First-principles data

strained cells' levels (r2SCAN, without spin-orbit coupling) gives ZnIn$_{2}$TeS$_{3}$ (P2/m) a deformation potential Ξ of the conduction band of 3.3 eV.